Simulation summary

r2SCAN and r2SCAN+rVV10 gives ordered MgTe$_{0.5}$S$_{0.5}$ (P3m1, #156) an ordinary index of refraction n$_o$ (E ⊥ c) of 2.116 and a refractive index for light polarized along the c axis of 2.132.
In experiments on GeS2 (amorphous), the refractive index is 2.2 (at 589 nm). DFT (r2SCAN) predicts that GeS$_2$ (I$\bar{4}$2d, #122) has an ordinary index of refraction n$_o$ (E ⊥ c) of 2.290 and a refractive index for light polarized along the c axis of 2.336.
DFT (r2SCAN) gives NaBaP (P-62m) an ordinary index of refraction n$_o$ (E ⊥ c) of 2.696 and a refractive index for light polarized along the c axis of 2.720.
DFT (r2SCAN) gives ordered Cd$_{0.5}$Zn$_{0.5}$Te (P$\bar{4}$m2, #115) an ordinary index of refraction n$_o$ (E ⊥ c) of 2.773 and a refractive index for light polarized along the c axis of 2.781.
DFT (r2SCAN) predicts that ZrNb(PO$_4$)$_3$ (R3c, #161) has an ordinary index of refraction n$_o$ (E ⊥ c) of 1.782 and a refractive index for light polarized along the c axis of 1.746.
DFT (r2SCAN) gives ordered Cd$_{0.2}$Zn$_{0.8}$Se (I$\bar{4}$m2, #119) an ordinary index of refraction n$_o$ (E ⊥ c) of 2.541 and a refractive index for light polarized along the c axis of 2.550.
r2SCAN and r2SCAN+rVV10 predicts that ordered CdTe$_{0.5}$Se$_{0.5}$ (I$\bar{4}$2d, #122) has an ordinary index of refraction n$_o$ (E ⊥ c) of 2.657 and a refractive index for light polarized along the c axis of 2.665.
DFT (r2SCAN) gives ScGaO$_3$ (scandium gallium oxide) (P6$_3$cm, #185) an ordinary index of refraction n$_o$ (E ⊥ c) of 2.046 and a refractive index for light polarized along the c axis of 2.031.
DFT (r2SCAN) predicts that RbZnBe3F9 (P-6c2) has an ordinary index of refraction n$_o$ (E ⊥ c) of 1.374 and a refractive index for light polarized along the c axis of 1.367.
DFT (r2SCAN) predicts that W3Se2S4 (P3m1) has an ordinary index of refraction n$_o$ (E ⊥ c) of 3.656 and a refractive index for light polarized along the c axis of 2.251.
In the lab, HIO3 (P212121) shows a refractive index of 1.98 (α, at 633 nm) and a refractive index of 1.96 (α, single crystal, at 633 nm, along c). r2SCAN and r2SCAN+rVV10 gives HIO3 (P212121) a n (E ∥ a) of 1.924, a refractive index n$_b$ (E ∥ b) of 2.096 and a refractive index for light polarized along the c axis of 2.038.
DFT (r2SCAN) gives ordered CuGa$_{0.5}$Al$_{0.5}$SeS (C2, #5) a RI for light linearly polarised in the direction θ = 28° (from z), φ = 180° (from x) of 2.700, a refractive index n$_b$ (E ∥ b) of 2.707 and a RI for light linearly polarised in the direction θ = 62° (from z), φ = 0° (from x) of 2.710.
DFT (r2SCAN) predicts that ordered Mg$_{0.5}$Cd$_{0.5}$Te (I$\bar{4}$2d, #122) has an ordinary index of refraction n$_o$ (E ⊥ c) of 2.450 and a refractive index for light polarized along the c axis of 2.454.
DFT (r2SCAN) predicts that ordered Cd$_{0.5}$Zn$_{0.5}$SiAs$_2$ (I$\bar{4}$, #82) has an ordinary index of refraction n$_o$ (E ⊥ c) of 3.356 and a refractive index for light polarized along the c axis of 3.375.
DFT (r2SCAN) gives SrCuGaF$_6$ (strontium copper gallium fluoride) (C2, #5) a RI for light linearly polarised in the direction θ = 30° (from z), φ = 0° (from x) of 1.497, a RI for light linearly polarised in the direction θ = 60° (from z), φ = 180° (from x) of 1.529 and a refractive index n$_b$ (E ∥ b) of 1.554.
DFT (r2SCAN) gives TiTa(PO4)3 (R3c) an ordinary index of refraction n$_o$ (E ⊥ c) of 1.839 and a refractive index for light polarized along the c axis of 1.798.
DFT (r2SCAN) gives Mg$_2$ScSbO$_6$ (R3, #146) an ordinary index of refraction n$_o$ (E ⊥ c) of 1.922 and a refractive index for light polarized along the c axis of 1.909.
DFT (r2SCAN) predicts that LaTa7O19 (P-6c2) has an ordinary index of refraction n$_o$ (E ⊥ c) of 2.240 and a refractive index for light polarized along the c axis of 2.310.
DFT (r2SCAN) gives KTbP$_4$O$_{12}$ (P2$_1$, #4) a refractive index n$_b$ (E ∥ b) of 1.598, a RI for light linearly polarised in the direction θ = 48° (from z), φ = 0° (from x) of 1.611 and a RI for light linearly polarised in the direction θ = 42° (from z), φ = 180° (from x) of 1.617.
DFT (r2SCAN) predicts that BaZnSiO4 (P63) has an ordinary index of refraction n$_o$ (E ⊥ c) of 1.741 and a refractive index for light polarized along the c axis of 1.725.